rhombohedral Tl2BaS2 (R-3m) / r2SCAN+rVV10 / net magnetisation per formula unit 0.00 μ_B
rhombohedral iron tribromide (FeBr3) (R-3c) / r2SCAN+U+rVV10 / magnetic moment per formula unit 0.00 μB
monoclinic Na(H2S)(SeH) (C2/m) / r2SCAN+rVV10 / magnetic moment 0.00 μB/formula unit
Zn3InSi (Cmcm) / r2SCAN / magnetic moment 0.00 μB per formula unit
MnNi3Pd (I4mm) / HSE06 (remark: another spin order may be lower) / net moment per formula unit 6.54 μB
tetragonal ZrZnGa2 (I4/mmm) / r2SCAN / magnetic moment 0.00 μB per formula unit
orthorhombic iron distannide (FeSn2) (Fmmm) / PBEsol+SOC / magnetic moment 0.00 μB per formula unit
cubic RuCo (Pm-3m) / PBE (remark: another spin order may be lower) / magnetic moment 1.68 μB per formula unit
rhombohedral Ba2HgO3 (R-3m) / HSE06 / total spin moment 0.00 μB/formula unit
trigonal V3ReS6Se2 (P3m1) / PBE+D3(BJ) (remark: another spin order may be lower) / total magnetic moment 1.64 μB per formula unit
tetragonal RhAg5 (P4/mmm) / LDA / total spin moment 0.31 μB/formula unit
cubic TiMo2In (F-43m) / r2SCAN / magnetic moment 0.00 μB per formula unit
YSbF6 (Pm) / r2SCAN / total magnetic moment per formula unit 0.00 μB
rhombohedral Ce2TeI2 (R-3m) / PBE+D3(BJ) / net moment per formula unit 2.32 μB
trigonal IrCo4Ni (P3m1) / MS-PBEl (remark: another spin order may be lower) / magnetic moment 8.15 μB/formula unit
monoclinic CaVI4 (P2/m) / r2SCAN+D3(BJ) (remark: another spin order may be lower) / net magnetisation per formula unit 3.0 μ_B
orthorhombic BeScAlTiO6 (Pna21) / r2SCAN / total magnetic moment 0.00 μB/formula unit
trigonal RaMnFe4O8 (P31c) / r2SCAN+U / magnetic moment per formula unit 0.00 μB
monoclinic Ti2NbO6 (C2/m) / r2SCAN+U / M_tot 0.00 μB per formula unit
rhombohedral potassium iodate / r2SCAN / net magnetic moment 0.00 μB per formula unit
cubic KNi2F6 (Fm-3m) / r2SCAN / net magnetic moment 3.00 μB per formula unit
tetragonal rubidium auride (RbAu) (I41/amd) / r2SCAN / magnetic moment 0.00 μB per formula unit
rhombohedral TaNbGe2As6 (R-3m) / r2SCAN+rVV10 / magnetic moment per formula unit 0.00 μB
tetragonal KMnS2 (I-4m2) / r2SCAN (remark: not the ground state) / net magnetic moment 4.0 μB per formula unit
tetragonal Fe2PtNi (P4/mmm) / WC / M_tot 6.39 μB per formula unit
smithsonite (zinc(II) carbonate) (R-3c) / optB86b-vdW / magnetic moment 0.00 μB/formula unit
orthorhombic PbRuO3Se (Amm2) / PBE (remark: another spin order may be lower) / total magnetic moment 1.25 μB/formula unit
EuRhCu4 (P-6m2) / r2SCAN / magnetic moment 6.78 μB per formula unit
orthorhombic CrMnAs2 (Pnnm) / r2SCAN / total spin moment 5.98 μB per formula unit
NiBi3 (Pnma) / r2SCAN+rVV10 / magnetic moment per formula unit 0.00 μB
monoclinic LiFeW2O8 (C2/c) / r2SCAN+U / net magnetic moment 0.00 μB per formula unit
orthorhombic Zn2Ga2O5 (Cmcm) / HSE06 / net magnetisation per formula unit 0.00 μ_B